First-principles data

| formula | symmetry | theory | result |
|---|---|---|---|
| Cr2DyNdO8 | F222, orthorhombic | r2SCAN+U | effective electron mass in the a direction 2.1 m_0; m_e* along c 8.0 m_0; electron effective mass along b 8.4 m_0 |
| C10H10O12Zn2 | P21/c, monoclinic | r2SCAN+rVV10 | electron effective mass along a direction 7° from [100] 1.3 m_0; electron effective mass along b 3.8 m_0; electron effective mass along a direction 7° from the reciprocal axis c* 8.5 m_0 |